DFT results

With r²SCAN, we obtain for BaCoIn6 [P4/mmm] a calculated energy band gap of 0.00 eV.
Calculations on ScV2Fe9 [R-3m] with r²SCAN yield a calculated energy band gap of 0.00 eV.
With r²SCAN, we obtain for scheelite-type NaTmMo2O8 [I-4] (remark: 4f levels left out) a calculated energy band gap of 3.49 eV.
Calculations on LiFeSe2 [Pna21] with r2SCAN+rVV10 yield a calculated energy band gap of 1.13 eV.
With HSE, we obtain for CdGa4As4Se [R3m] a calculated energy band gap of 1.12 eV.
With r2SCAN+D3(BJ), we obtain for Zr2VS2Se4 [P3m1] a calculated energy band gap of 0.00 eV.
Calculations on sodium tetratungstate [P-1] with G0W0 with spin-orbit coupling yield a calculated energy band gap of 4.84 eV.
With GGA-PBEsol, we obtain for Al5As2Sb3 [I-4m2] (-2% biaxial strain in the (001) plane) a calculated energy band gap of 0.71 eV.
With HSE, we obtain for Rb4CaCd3F12 [Im-3m] a calculated energy band gap of 5.76 eV.
Calculations on strontium iodide [Pbca] with HSE06+D3 yield a calculated energy band gap of 4.84 eV.
Calculations on Pb3Bi2S6 [Cmcm] with r2SCAN+rVV10 yield a calculated energy band gap of 0.92 eV.
Calculations on K4AgCu3F12 [Im-3m] with HSE yield a calculated energy band gap of 0.06 eV.
With HSE, we obtain for Y2V2O7 [P-1] a calculated energy band gap of 1.63 eV.
With DD-PBE0, we obtain for H4SnP2F2 [C2/m] (under biaxial strain of -3% in the (001) plane) a calculated energy band gap of 3.04 eV.
With HSE, we obtain for CsPu2O8 [P1] a calculated energy band gap of 2.35 eV.
With HSE, we obtain for Nb2Ru6B(111) [Fm-3m] (18.2 Å thick film) a calculated energy band gap of 0.00 eV.